Calculations on Ba$_2$Sr$_2$In$_3$ [R$\bar{3}$m, no. 166] with DFT (r2SCAN) yield a d ln μ/d ln V of the magnetic moment μ of 0.85 and a bulk modulus (K) of 19.7 GPa.